{"compound": "SrMg3(CO3)4", "space_group": "R32", "method": "DFT (r2SCAN)", "electron effective mass in the ab plane [mₑ]": 1.6, "c-axis electron effective mass [mₑ]": 2.5}
{"compound": "Ba3Bi2Te2S4", "space_group": "R-3m", "method": "r²SCAN+rVV10", "root-mean-square displacement of Ba along one axis at 298 K [Å]": 0.102, "root-mean-square displacement of Bi along one axis at 298 K [Å]": 0.133, "root-mean-square displacement of Te along one axis at 298 K [Å]": 0.114, "root-mean-square displacement of S along one axis at 298 K [Å]": 0.112}
{"compound": "Ta6Te", "space_group": "C2/c", "method": "r²SCAN+SOC", "average DOS within approximately ±0.4 eV of the Fermi level [states/eV per atom]": 0.612}
{"compound": "BaPd2PtGa4", "space_group": "R-3m", "method": "DFT (r2SCAN)", "avg. Bader charge (Ba) [e]": 1.22, "avg. Bader charge (Pd) [e]": -0.72, "avg. Bader charge (Pt) [e]": -1.00, "avg. Bader charge (Ga) [e]": 0.30}
{"compound": "SrAcGaS4", "space_group": "P21/m", "method": "r²SCAN+rVV10", "S 3p orbital occupancy per atom": 4.8, "mean energy of the filled sulfur 3p states measured from the valence band edge [eV]": -2.09}
{"compound": "Cu2HfP2", "space_group": "P-3m1", "system": "at a pressure of 2 GPa", "method": "hybrid DFT (HSE06)", "wavenumber of the lowest-lying optical phonon at the Brillouin zone centre (negative if imaginary) [cm⁻¹]": 110.4}
{"compound": "RbK2IrO2", "space_group": "Pnnm", "method": "r²SCAN shifted to the HSE06 gap", "a-axis refractive index at 589 nm": 2.02, "n (E ∥ b, λ = 589 nm)": 2.04, "c-axis refractive index at 589 nm": 2.09}
{"compound": "P2Te2S9", "space_group": "Cc", "method": "hybrid DFT (HSE06)", "calculated E_gap [eV]": 2.0}